First-principles data

Calculations on stannite Ag2ZnSiS4 with ensemble Monte Carlo (on r2SCAN's valleys corrected by HSE06) yield an average electron velocity over the first 50 nm at 100 kV/cm of 2.07 10⁷ cm/s and an electron vd (100 kV/cm) of 1.50 10⁷ cm/s.